DFT results

## rhombohedral Te$_4$Ti$_3$ in R$\bar{3}$m
optB86b-vdW results
remark: other calculations of this phase find no net moment
magnetic moment: 3.25 μB per formula unit

## CsKMoF6 in P-31c
r2SCAN+U results
net magnetic moment: 2.00 μB/formula unit